Simulation summary

TaRu2 (Cmmm) | DFT (r2SCAN) | formation energy from the elements -0.27 eV atom⁻¹
Zn4Be3H4Te5 (P1) | G₀W₀@r2SCAN (with r2SCAN's spin-orbit coupling added) | computed G0W0+SOC direct band gap 2.96 eV